Compound  Symmetry  Theory  Magnetisation [T]  Spin polarisation at Fermi level [%]
Co₂RhPt₃  Cmmm, No. 65  DFT-r2SCAN  0.90  -45